DFT results

HSE06 run on cubic TaRhGe [F-43m, cubic] finished: computed band gap = 1.73 eV